Computed values

Task: estimate the PBEsol result for CuLi7 (Cmmm).
Answer: volume of the conventional unit cell 281.1 Å³, number of atoms in the cell 16 and volume per atom 17.57 Å³

Q: What does PBEsol give for CaO3 (Aea2)?
A: The volume of the conventional unit cell (16 atoms) is 190.8 Å³.

Task: estimate the optB88-vdW result for Li5NCl2 (R-3m).
Answer: volume of the conventional unit cell (hexagonal axes, 24 atoms) 335.2 Å³ and volume per atom 13.97 Å³

Task: estimate the BEEF-vdW result for AlPtY2 (Amm2).
Answer: volume of the conventional unit cell (8 atoms) 190.4 Å³

Q: What does HSEsol give for InAsTe2 (R-3m)?
A: The volume of the conventional unit cell (hexagonal axes, Z = 3) is 331.7 Å³ and the volume per atom is 27.64 Å³.

Task: estimate the GAM result for AlGa2As2Sb (P3m1).
Answer: volume of the conventional unit cell 321.7 Å³ and number of formula units Z 2

Q: What does PBEsol give for GaAuSe2 (P-4m2)?
A: The volume of the conventional unit cell (4 atoms) is 97.04 Å³.

Q: What does MACE-MPA-0 (machine-learned potential) give for Ac4N2SeO2 (C2/m)?
A: The volume of the conventional unit cell is 472.5 Å³ and the number of formula units Z is 2.

Q: What does r2SCAN+rVV10 give for WSbBi (I4/mmm)?
A: The volume of the conventional unit cell (Z = 4) is 308.1 Å³.

Q: What does r²SCAN give for Pd2Cr (Immm)?
A: The volume of the conventional unit cell is 88.14 Å³ and the number of formula units Z is 2.

Q: What does r2SCAN+U give for beta-Cr2CaO4?
A: The volume of the conventional unit cell is 287.0 Å³, the number of formula units Z is 4 and the volume per atom is 10.25 Å³.

Task: estimate the r²SCAN result for Os7U4B6 (Im-3m).
Answer: volume of the conventional unit cell (34 atoms) 469.2 Å³

Task: estimate the HSE06 result for melilite-type ZnBa2Ge2O7.
Answer: volume of the conventional unit cell (Z = 2) 391.7 Å³

Task: estimate the rev-vdW-DF2 result for Au6GaAlH12 (R-3m).
Answer: volume of the conventional unit cell (hexagonal axes, 60 atoms) 845.6 Å³

Q: What does r2SCAN+U give for PuAgNa2Br6 (P2_1/c)?
A: The volume of the conventional unit cell is 596.6 Å³ and the number of formula units Z is 2.

Q: What does r²SCAN give for SnCuAs (P6_3mc)?
A: The volume of the conventional unit cell (Z = 2) is 133.7 Å³.